compound; space group; method; result
monoclinic SbP2; #10; r2SCAN+rVV10; "volume of the unit cell 288.8 Å³; number of formula units Z 4"
tetragonal LuPO4; #121; r2SCAN meta-GGA; cell volume (Z = 2) 136.0 Å³
rhombohedral B4C; #166; r2SCAN+rVV10; "volume of the unit cell (hexagonal axes) 735.8 Å³; number of atoms in the cell 45; volume per atom 16.35 Å³"
cubic Na3Au; #225; r2SCAN meta-GGA; "volume of the conventional unit cell (Z = 4) 381.3 Å³; volume per atom 23.83 Å³"
rhombohedral TaCrW2C3; #160; PET-MAD-S 1.6 (machine-learned potential); "unit-cell volume (hexagonal axes, 21 atoms) 229.6 Å³; volume per atom 10.93 Å³"
monoclinic KLaSiS4; #4; r2SCAN meta-GGA; "volume of the unit cell (Z = 2) 368.3 Å³; volume per atom 26.31 Å³"
monoclinic In31ZrTe16S32; #8; r2SCAN+rVV10; "unit cell volume 4957 Å³; number of formula units Z 2"
monoclinic P3N5; #14; r2SCAN meta-GGA; conventional cell volume (32 atoms) 367.7 Å³
hexagonal CsW4S8; #187; r2SCAN+rVV10; "unit cell volume 315.9 Å³; number of formula units Z 1"
cubic Mg2PtAg; #225; MACE-MPA-0 (machine-learned potential); "unit cell volume (16 atoms) 271.8 Å³; volume per atom 16.99 Å³"
tetragonal Sr2LaAgF8; #139; MS0; volume of the conventional unit cell (24 atoms) 390.8 Å³
Cs2CoI5; I4mm; r2SCAN+U+rVV10; unit cell volume (Z = 2) 718.1 Å³
rhombohedral Zn4HgTe5; #160; PBEsol0+SOC; "conventional cell volume (hexagonal axes) 869.7 Å³; number of formula units Z 3"
rhombohedral LuCoH6; #166; SevenNet-l3i5 (machine-learned potential); conventional cell volume (hexagonal axes, Z = 3) 169.0 Å³
orthorhombic CuAl3Ga2O8; #44; DFT (PBEsol); "conventional cell volume 271.1 Å³; number of formula units Z 2; volume per atom 9.681 Å³"
rock-salt KF; -; r2SCAN meta-GGA; "volume of the conventional unit cell 150.2 Å³; number of atoms in the cell 8; volume per atom 18.78 Å³"